Crystal & Symmetry & Case & Theory & Remark & Energy relative to the ferromagnetic start [meV per Mn atom] \\
\hline
NbMnO3 & R-3c, rhombohedral & spins alternating (0001) planes & BEEF-vdW & doubtful: it includes the strain energy of another functional's geometry & 99.19 \\